When RaSn₂Sr₃ (space group No. 26) is calculated with DFT (r2SCAN), the cell volume V is 492.7 Å³ and the number of formula units Z is 2.